First-principles data

When bismuth oxyselenide [I4/mmm] is calculated with GGA-PBEsol, the volume of the conventional unit cell is 182.4 Å³ and the number of atoms in the cell is 10.

When Ru3Pt [Imm2] is calculated with SevenNet-0 (machine-learned potential), the unit cell volume is 115.4 Å³, the number of atoms in the cell is 8 and the volume per atom is 14.43 Å³.

When Gd2S3-type yttrium oxide is calculated with GGA-PBEsol, the conventional cell volume is 250.6 Å³ and the number of formula units Z is 4.

When CuGeP2 [I-42d] is calculated with LDA, the volume of the conventional unit cell is 287.6 Å³, the number of formula units Z is 4 and the volume per atom is 17.98 Å³.

We ran MACE-MPA-0+D3(BJ) (machine-learned potential) on GaAl3N4 [R-3m] and found that its cell volume V (hexagonal axes) is 202.7 Å³ and its number of formula units Z is 3.

When Y3CdN [Pm-3m] is calculated with r²SCAN, the unit cell volume is 112.2 Å³ and the number of formula units Z is 1.

When lithium hydrosulfide [C2] is calculated with r²SCAN, the unit cell volume is 568.1 Å³, the number of formula units Z is 12 and the volume per atom is 15.78 Å³.

When Gd3AlVS7 [P63] is calculated with r²SCAN, the unit cell volume is 503.5 Å³, the number of formula units Z is 2 and the volume per atom is 20.98 Å³.

When Cs2Hg2Br2ICl3 [Pm] is calculated with GGA-PBEsol, the unit cell volume (10 atoms) is 403.1 Å³.

We ran r²SCAN on iridium disulfide [C2/m] and found that its cell volume is 299.7 Å³ and its number of formula units Z is 6.

We ran PET-OMat-S (machine-learned potential) on Rh3Mg2In [P4/mmm] and found that its volume of the conventional unit cell (6 atoms) is 94.96 Å³ and its volume per atom is 15.83 Å³.

When Ca3Mg7Pd4 [C2/m] is calculated with r²SCAN, the cell volume V is 612.4 Å³ and the number of formula units Z is 2.

We ran r2SCAN+rVV10 on CH8GaN [C2/c] and found that its unit-cell volume is 823.7 Å³ and its number of formula units Z is 8.

When NiAuSn [I4/mmm] is calculated with MACE-MPA-0 (machine-learned potential), the unit-cell volume is 213.6 Å³ and the number of formula units Z is 4.

When HfFe2Pd9 [P4/mmm] is calculated with GGA-PBEsol, the conventional cell volume (12 atoms) is 174.6 Å³.

When HfO2 [P42/nmc] is calculated with TM, the unit cell volume is 65.80 Å³, the number of formula units Z is 2 and the volume per atom is 10.97 Å³.